Compound; Space group; Method; Remark; Mean magnitude of the group velocity on the Fermi surface [10⁵ m/s]
polonium; P3221; DFT (LDA); doubtful: it relaxed to a cell whose proportions differ from the given one's by over 8%; 9.833